Simulation summary

Crystal	Symmetry	Case	Theory	Remark	Result	measured
rhombohedral ZnTiO3(10-14)/tetragonal Ba3SiO5(112)	-	-	r2SCAN+rVV10 with HSE06 band edges	-	valence offset (film less substrate) -3.42 eV; conduction offset (film less substrate) -3.60 eV	-
Ga5NiSc2	I4/mmm, no. 139	-	r2SCAN	-	plasma frequency 4.08 eV; rms Fermi velocity 5.44 ×10⁵ m/s; resistivity times mean free path 17.5 ×10⁻¹⁶ Ω m²; lowest plasma frequency 3.44 eV; highest plasma frequency 4.36 eV; resistivity times mean free path along best axis 15.1 ×10⁻¹⁶ Ω m²	-
ScFeSi	Pnma	-	r2SCAN	-	bulk modulus 111 GPa	-
ilmenite-type CdGeO3	-	p-type carriers	HSE06 + spin-orbit coupling	-	highest power factor over relaxation time (300 K) 42 ×10¹⁰ W/(m K² s); highest power factor over relaxation time (600 K) 52 ×10¹⁰ W/(m K² s); highest power factor over relaxation time (900 K) 56 ×10¹⁰ W/(m K² s)	-
Ag2SiTe3	Cc, no. 9	-	r2SCAN+rVV10	-	mean Bader charge (Ag) 0.15 e; mean Bader charge (Si) 0.83 e; mean Bader charge (Te) -0.38 e	-
RbNaAg2Se2Te4	C2	-	PET-OMat-S (machine-learned potential)	-	formation energy -0.33 eV/atom	-
Nb6AcKCl18	R3, no. 146	-	r2SCAN+rVV10	-	nearest neighbours (Nb–Cl) 2.45 Å; nearest neighbours (Ac–Cl) 2.86 Å; nearest neighbours (K–Cl) 3.28 Å	-
Pt2Ge2TeSe	P21, no. 4	+2% uniaxial deformation along [010], cell otherwise fixed	HSE06	-	mean distance to the nearest neighbour 2.525 Å; shortest distance from Te to its first shell of neighbours 2.627 Å; longest distance from Te to its first shell of neighbours 2.660 Å	-
Ni2YSrP2	P-3m1, no. 164	-	r2SCAN	-	states at the Fermi level per eV per atom of its element (Sr 4d) 0.17; states at the Fermi level per eV per atom of its element (Y 4d) 0.29; states at the Fermi level per eV per atom of its element (Ni 3d) 0.37; states at the Fermi level per eV per atom of its element (P 3p) 0.21	-
Mg2CdZn2Te5	I-4m2	-	r2SCAN	-	volume 31.9 Å³/atom	-
C10H6O6	C2/c, no. 15	at p = 0.5 GPa	HISS	-	calculated smallest direct gap 3.506 eV	-
CdBeSr4P2As2	Pm, no. 6	-	SCAN	doubtful: it includes the strain energy of another functional's geometry	formation energy -0.99 eV/atom	-
Fe14TiGe	Cmmm, no. 65	-	r2SCAN	-	site moments (Ti) -1.01 μB; site moments (Ge) -0.08 μB	-
ZnSiP2	C2, no. 5	-	PBEsol	-	elastic Debye temperature 491.6 K	ZnSiP2 (chalcopyrite, I-42d): Debye temperature 445 K (calorimetric, 0 K value, low-temperature specific heat)
NiTa3C	Cmcm, no. 63	-	r2SCAN	-	interband ε2 (3 eV) 14; interband ε2 (5 eV) 12	-
Ba2CaMgAl2F14	C2/c	at 600 K	r2SCAN	-	lattice thermal conductivity 1.1 W/(m K); isotopically pure lattice thermal conductivity 1.1 W/(m K); lattice thermal conductivity in 100 nm grains 1.1 W/(m K); lattice thermal diffusivity 0.36 mm²/s; isochoric heat capacity 3.05 MJ/(m³ K); heat capacity weighted anharmonic linewidth percent of frequency 7.2	-